First-principles data

Hartree-Fock+SOC gives As4 K1 Rb3 Sr4 [I4mm, #107] a highest phonon frequency at q = 0 for the cell used in the calculation of 164.2 cm-1.